Formula, Space group, Method, Result
NiPtTeO6, P42nm, r²SCAN+U, Curie–Weiss temperature -59 K
CrSO4, Cmcm, r²SCAN+U, Curie–Weiss temperature -18 K
Li4GaCr3O8, P2/m, r²SCAN, Curie–Weiss temperature -239 K; total magnon bandwidth W_mag 42 meV; spin-wave velocity along the fastest direction 11 km s⁻¹
AgHfSi2O7, C2, r²SCAN, Curie–Weiss temperature -23 K